[DFT (PBEsol)] VGe2 (space group I4/mmm, No. 139), at 3 GPa (remark: without LO-TO splitting): ω_max(Γ) = 255 cm⁻¹
[DFT (PBE)] HgZnSe2 (space group P3m1) (remark: without LO-TO splitting): ω_max(Γ) = 194 cm⁻¹
[DFT (PBEsol)] ScCsO2 (space group R3m, No. 160) (remark: without LO-TO splitting): ω_max(Γ) = 494 cm⁻¹
[DFT (PBEsol)] ordered Ga0.5In0.5N (space group I-42d, No. 122) (remark: without LO-TO splitting): ω_max(Γ) = 631 cm⁻¹